MgReO3 (R3c); r2SCAN meta-GGA; volume of the unit cell (hexagonal axes): 320.7 Å³; number of formula units Z: 6
Na2Te (P6_3/mmc, no. 194); r2SCAN meta-GGA; unit-cell volume (Z = 2): 166.4 Å³
Ge2Sn3Si3 (R3m, no. 160); GGA-PBEsol; unit cell volume (hexagonal axes): 622.3 Å³; number of formula units Z: 3
HoLaS3 (P2_1/m, no. 11); r2SCAN meta-GGA; unit-cell volume: 947.6 Å³; number of formula units Z: 8
rock-salt PbTe (Fm-3m, no. 225); MACE-MPA-0 (machine-learned potential); unit cell volume: 283.0 Å³; number of atoms in the cell: 8; volume per atom: 35.37 Å³
CrBeKS3 (Cmcm, no. 63); r2SCAN meta-GGA; volume of the conventional unit cell: 467.8 Å³; number of formula units Z: 4; volume per atom: 19.49 Å³
rock-salt PbSe; rVV10; unit cell volume (Z = 4): 244.2 Å³; volume per atom: 30.53 Å³
VAuGa (P-62m); BEEF-vdW (remark: not the ground state); cell volume V (Z = 3): 151.6 Å³
NdSF (P4/nmm); r2SCAN meta-GGA; unit-cell volume: 108.0 Å³; number of atoms in the cell: 6
Pt3Li4 (P6/mmm, no. 191); GGA-PBE; volume of the conventional unit cell: 110.3 Å³; number of formula units Z: 1
CrTiO3 (Cc); r2SCAN+U; unit cell volume (20 atoms): 204.8 Å³
Mo4Ti (R-3m, no. 166); GGA-PBEsol; unit cell volume (hexagonal axes): 229.1 Å³; number of formula units Z: 3; volume per atom: 15.28 Å³
VTl3S4 (I-43m, no. 217); optB88-vdW; volume of the unit cell: 437.1 Å³; number of atoms in the cell: 16
CuRhCa2N (P4/mmm, no. 123); SG4; unit-cell volume: 90.71 Å³; number of atoms in the cell: 5; volume per atom: 18.14 Å³
Cu2O (Cmcm, no. 63); HSE06 hybrid DFT; volume of the unit cell (12 atoms): 168.7 Å³
ZrSe2Cl2 (C2/m, no. 12); vdW-DF3-opt1; volume of the unit cell: 483.3 Å³; number of formula units Z: 4